r2SCAN+rVV10 with HSE06 band edges predicts that the titanium nitride (100) (Fm$\bar{3}$m)/zinc gallate (100) (Fd$\bar{3}$m) interface (remark: this method failed a lab check: a barrier's change between two metals on one substrate) has an electron barrier height of 0.25 eV and a hole barrier height of 4.17 eV.
r2SCAN+rVV10 with HSE06 band edges gives the HfRu (110) (Pm$\bar{3}$m)/hafnium disulfide (0001) (P$\bar{3}$m1) interface (remark: this method failed a lab check: a barrier's change between two metals on one substrate) an electron barrier height of 0.220 eV and a hole barrier height of 1.63 eV.
r2SCAN+rVV10 with HSE06 band edges gives the Nb$_{3}$Au (100) (Pm$\bar{3}$n)/Ba$_{4}$Sb$_{2}$O (001) (I4/mmm) interface (remark: this method failed a lab check: a barrier's change between two metals on one substrate) an electron barrier height of 0.168 eV and a hole barrier height of 0.788 eV.
r2SCAN with HSE06 band edges gives a platinum monogermanide/gallium phosphide (110) Schottky junction (remark: this method failed a lab check: a barrier's change between two contacts on one III–V crystal; this method failed a lab check: a barrier's change between two nitrides or other such compounds on Si or Ge) an electron barrier height of 1.59 eV and a hole barrier height of 0.64 eV.
r2SCAN with HSE06 band edges gives CaSi on InAlP2(001) (remark: this method failed a lab check: a barrier's change between two contacts on one III–V crystal; this method failed a lab check: a barrier's change between two nitrides or other such compounds on Si or Ge) an electron barrier height of 0.798 eV and a hole barrier height of 1.43 eV.
HSE06 predicts that Sn_Si at the NiSi(001)/Si(001) interface (1.12 × 10¹⁴ atoms per square centimeter) (remark: an idealized interface; the same calculation in r2SCAN failed its lab check) has a Schottky barrier height for electrons of 0.87 eV and a p-type SBH of 0.28 eV.
r2SCAN+rVV10 with HSE06 band edges predicts that Fm-3m Co2FeGa(110) on Fddd Sc2Te3(001) (remark: this method failed a lab check: a barrier's change between two metals on one substrate) has an electron barrier height of 0.10 eV and a hole barrier height of 0.22 eV.
r2SCAN+rVV10 with HSE06 band edges gives Fm-3m Fe3Al(100) on I-42m Cu2CdSiTe4(001) (remark: this method failed a lab check: a barrier's change between two metals on one substrate) an electron barrier height of 0.479 eV and a hole barrier height of 0.660 eV.
r2SCAN with HSE06 band edges predicts that Ta on InAs(001) (remark: this method failed a lab check: a barrier's change between two contacts on one III–V crystal; this method failed a lab check: a barrier's change between two nitrides or other such compounds on Si or Ge) has an electron barrier height of -0.473 eV and a hole barrier height of 0.723 eV.
r2SCAN+rVV10 with HSE06 band edges predicts that Pm-3m CoAl(110) on P-31m Li2ZrF6(10-10) (remark: this method failed a lab check: a barrier's change between two metals on one substrate) has an electron barrier height of 2.90 eV and a hole barrier height of 6.08 eV.
r2SCAN+rVV10 with HSE06 band edges gives the sodium (100) (Im$\bar{3}$m)/barium zirconate (100) (Pm$\bar{3}$m) interface (remark: this method failed a lab check: a barrier's change between two metals on one substrate) an electron barrier height of 0.153 eV and a hole barrier height of 4.53 eV.
r2SCAN with HSE06 band edges predicts that a Ta$_{3}$Au/c-BN (001) Schottky junction (remark: this method failed its lab check) has an electron barrier height of 3.45 eV and a hole barrier height of 2.34 eV.
r2SCAN+rVV10 with HSE06 band edges gives Im-3m Nb(110) on Pnnm FeAs2(101) (remark: this method failed a lab check: a barrier's change between two metals on one substrate) an electron barrier height of 0.65 eV and a hole barrier height of 0.67 eV.
r2SCAN+rVV10 with HSE06 band edges predicts that the platinum (100) (Fm$\bar{3}$m)/CuRhO$_{2}$ (01$\bar{1}$2) (R$\bar{3}$m) interface (remark: this method failed a lab check: a barrier's change between two metals on one substrate) has an electron barrier height of 1.29 eV and a hole barrier height of 0.997 eV.
r2SCAN+rVV10 with HSE06 band edges predicts that the nickel disilicide (111) (Fm$\bar{3}$m)/rubidium hexachlorostannate (110) (Fm$\bar{3}$m) interface (remark: this method failed a lab check: a barrier's change between two metals on one substrate) has an electron barrier height of 0.12 eV and a hole barrier height of 3.65 eV.
r2SCAN+rVV10 with HSE06 band edges predicts that the palladium ditelluride (0001) (P$\bar{3}$m1)/strontium telluride (100) (Fm$\bar{3}$m) interface (remark: this method failed a lab check: a barrier's change between two metals on one substrate) has an electron barrier height of 1.71 eV and a hole barrier height of 0.484 eV.
r2SCAN+rVV10 with HSE06 band edges gives the iron palladium (001) (P4/mmm)/silicon (100) (Fd$\bar{3}$m) interface (remark: this method failed a lab check: a barrier's change between two metals on one substrate) an electron barrier height of 0.54 eV and a hole barrier height of 0.58 eV.
r2SCAN+rVV10 with HSE06 band edges gives P4/mmm PdHg(101) on R-3 ZnPtF6(01-12) (remark: this method failed a lab check: a barrier's change between two metals on one substrate) an electron barrier height of 0.653 eV and a hole barrier height of 3.61 eV.
r2SCAN+rVV10 with HSE06 band edges gives Pm-3m NiAl(111) on P-3c1 Mg4Nb2O9(0001) (remark: this method failed a lab check: a barrier's change between two metals on one substrate) an electron barrier height of 0.48 eV and a hole barrier height of 4.76 eV.
r2SCAN+rVV10 with HSE06 band edges predicts that the MgAg (110) (Pm$\bar{3}$m)/cadmium telluride (110) (F$\bar{4}$3m) interface (remark: this method failed a lab check: a barrier's change between two metals on one substrate) has an electron barrier height of 0.249 eV and a hole barrier height of 1.04 eV.
r2SCAN with HSE06 band edges gives a molybdenum disilicide/Cd$_{2}$SeTe (110) Schottky junction (remark: this method failed a lab check: a barrier's change between two contacts on one III–V crystal; this method failed a lab check: a barrier's change between two nitrides or other such compounds on Si or Ge) an electron barrier height of -0.07 eV and a hole barrier height of 1.16 eV.
r2SCAN with HSE06 band edges predicts that an YAg/4H-SiC (0001) Schottky junction (remark: this method failed its lab check) has an electron barrier height of 1.23 eV and a hole barrier height of 1.91 eV.
r2SCAN with HSE06 band edges gives a Pt$_{2}$Ge/zinc selenide (001) Schottky junction (remark: this method failed a lab check: a barrier's change between two contacts on one III–V crystal; this method failed a lab check: a barrier's change between two nitrides or other such compounds on Si or Ge) an electron barrier height of 1.21 eV and a hole barrier height of 1.08 eV.
r2SCAN with HSE06 band edges predicts that a Zr$_{2}$Ni/germanium (111) Schottky junction (remark: this method failed its lab check) has an electron barrier height of 0.53 eV and a hole barrier height of 0.12 eV.
r2SCAN+rVV10 with HSE06 band edges predicts that Nb(110) on Si2N2O(010) (sinoite structure) has an electron barrier height of 3.60 eV.
r2SCAN+rVV10 with HSE06 band edges gives monolayer α-In$_{2}$Se$_{3}$ (tetrahedral indium down)/Ti$_{3}$C$_{2}$Cl$_{2}$ (remark: this method failed a lab check: a barrier's change between two contacts, against spectra) an electron barrier height of 0.382 eV and a hole barrier height of 1.156 eV.
r2SCAN+rVV10 with HSE06 band edges predicts that the osmium (10$\bar{1}$0) (P6$_{3}$/mmc)/gallium antimonide (110) (F$\bar{4}$3m) interface (remark: this method failed a lab check: a barrier's change between two metals on one substrate) has an electron barrier height of 0.254 eV and a hole barrier height of 0.360 eV.
r2SCAN with HSE06 band edges predicts that TaNi2Ga on β-Ga2O3(100) (remark: this method failed its lab check) has an electron barrier height of 0.46 eV and a hole barrier height of 3.72 eV.
r2SCAN with HSE06 band edges predicts that Ti2N on ZnS(110) (remark: this method failed its lab check) has an electron barrier height of 1.17 eV and a hole barrier height of 2.19 eV.
r2SCAN with HSE06 band edges gives a V$_{3}$B$_{2}$/zinc oxide (0001) Schottky junction (remark: this method failed its lab check) an electron barrier height of -0.75 eV and a hole barrier height of 3.25 eV.
r2SCAN with HSE06 band edges predicts that a scandium antimonide/AlGaN$_{2}$ (0001) Schottky junction (remark: this method failed its lab check) has an electron barrier height of 2.37 eV and a hole barrier height of 1.82 eV.
r2SCAN with HSE06 band edges predicts that MoAl5 on AlAs(001) (remark: this method failed its lab check) has an electron barrier height of 0.97 eV and a hole barrier height of 1.03 eV.